rhombohedral Al2AsIn2Sb3 (R3m, rhombohedral) was studied in PBEsol, where its volume of the unit cell (hexagonal axes) equals 723.4 Å³, its number of formula units Z equals 3 and its volume per atom equals 30.14 Å³. Within r²SCAN-L, OsSe2 (Pa-3) is found to have a volume of the unit cell (Z = 4) of 217.7 Å³. tetragonal F5Pb2Rb (I4/mmm, tetragonal) was studied in vdW-DF3-opt2, where its unit cell volume equals 293.9 Å³ and its number of atoms in the cell equals 16. tetragonal Cs6KNaS4 (I-42m, tetragonal) was studied in PBEsol, where its unit cell volume equals 954.5 Å³ and its number of formula units Z equals 2. rhombohedral BrFISc (R3m, rhombohedral) was studied in HSE06+D3, where its volume of the unit cell (hexagonal axes) equals 285.5 Å³, its number of atoms in the cell equals 12 and its volume per atom equals 23.80 Å³. Within r²SCAN+SOC, orthorhombic Cu2Ni (Cmcm, orthorhombic) is found to have a cell volume V (Z = 4) of 132.7 Å³. Within r²SCAN+rVV10, Na3ScI6 (P-31c) is found to have a unit cell volume of 733.8 Å³, a number of atoms in the cell of 20 and a volume per atom of 36.69 Å³. Within LAK, tetragonal HfSi2Ta2 (P4/mbm, tetragonal) is found to have a unit-cell volume of 166.1 Å³, a number of atoms in the cell of 10 and a volume per atom of 16.61 Å³. cubic PrPt2 (Fd-3m, cubic) was studied in r2SCAN, where its unit-cell volume (Z = 8) equals 471.8 Å³ and its volume per atom equals 19.66 Å³. Hg5S4Se (Cm) was studied in MACE-MPA-0 (machine-learned potential), where its cell volume V (20 atoms) equals 557.5 Å³. monoclinic AlAs3N3Sb (Cm, monoclinic) was studied in r2SCAN, where its cell volume V (Z = 2) equals 270.4 Å³ and its volume per atom equals 16.90 Å³. hexagonal BaO (P63/mmc, hexagonal) was studied in PET-OMAD-S (machine-learned potential), where its unit cell volume equals 97.54 Å³ and its number of formula units Z equals 2. Within MACE-MPA-0 (machine-learned potential), orthorhombic AgCoCu2In (Cmcm, orthorhombic) is found to have a unit cell volume (Z = 4) of 299.3 Å³. Within LDA, rhombohedral As4Ga5N (R3m, rhombohedral) is found to have a unit cell volume (hexagonal axes, 30 atoms) of 606.7 Å³. monoclinic In2IrY8 (C2/m, monoclinic) was studied in r2SCAN, where its unit cell volume equals 626.6 Å³ and its number of atoms in the cell equals 22. Within r2SCAN, FeTeSe (P213) is found to have a unit cell volume (Z = 4) of 266.4 Å³.